DFT results

Formula & Space group & Theory & Result \\
\hline
trigonal ZrTiInN & No. 164 & r2SCAN & In 5p orbital occupancy per atom 2.2; indium 5p band centre (filled states only, Fermi level at zero) -2.93 eV; N 2p orbital occupancy per atom 4.1; nitrogen 2p band centre (filled states only, Fermi level at zero) -5.47 eV \\
monoclinic Y$_6$BiTe$_5$ & No. 12 & r2SCAN+rVV10 & Y 4d orbital occupancy per atom 2.2; Bi 6s orbital occupancy per atom 1.6; bismuth 6s band centre (filled states only, Fermi level at zero) -11.70 eV; Bi 6p orbital occupancy per atom 3.9; bismuth 6p band centre (filled states only, Fermi level at zero) -3.06 eV; Te 5s orbital occupancy per atom 1.6 \\
monoclinic Ba$_6$AsTe$_2$Br$_3$ & No. 12 & r2SCAN+rVV10 & Te 5s orbital occupancy per atom 1.8; tellurium 5s band centre (filled states only, Fermi level at zero) -11.79 eV; Te 5p orbital occupancy per atom 5.4; tellurium 5p band centre (filled states only, Fermi level at zero) -3.58 eV; Br 4p orbital occupancy per atom 5.8; bromine 4p band centre (filled states only, Fermi level at zero) -6.15 eV \\
monoclinic C$_{11}$H$_{14}$BrKN$_4$O$_2$Pt & No. 12 & r2SCAN+rVV10 & K 3p orbital occupancy per atom 6.0; DOS-weighted average of E − E$_{VBM}$ over occupied K 3p states -12.20 eV; Pt 5d orbital occupancy per atom 8.4; DOS-weighted average of E − E$_{VBM}$ over occupied Pt 5d states -2.44 eV; C 2p orbital occupancy per atom 2.7; DOS-weighted average of E − E$_{VBM}$ over occupied C 2p states -6.05 eV \\
tetragonal TaPd$_9$Sn$_2$ & No. 123 & r2SCAN & Sn 5p orbital occupancy per atom 2.5; tin 5p band centre (filled states only, Fermi level at zero) -4.53 eV \\
monoclinic C$_{10}$H$_6$Br$_2$Cl$_2$CuF$_2$N$_2$ & No. 14 & r2SCAN+rVV10 & Cu 3d orbital occupancy per atom 9.3; DOS-weighted average of E − E$_{VBM}$ over occupied Cu 3d states -2.42 eV; C 2p orbital occupancy per atom 2.5; DOS-weighted average of E − E$_{VBM}$ over occupied C 2p states -5.60 eV; N 2p orbital occupancy per atom 3.4; DOS-weighted average of E − E$_{VBM}$ over occupied N 2p states -5.54 eV \\
cubic Fr$_2$MnBr$_6$ & No. 225 & r2SCAN+U+rVV10 & Mn 3d orbital occupancy per atom 5.1; DOS-weighted average of E − E$_{VBM}$ over occupied Mn 3d states -3.92 eV; Br 4p orbital occupancy per atom 5.5; DOS-weighted average of E − E$_{VBM}$ over occupied Br 4p states -1.38 eV \\
triclinic RbPuSiS$_4$ & No. 2 & r2SCAN+rVV10 & S 3p orbital occupancy per atom 4.7; DOS-weighted average of E − E$_{VBM}$ over occupied S 3p states -2.91 eV \\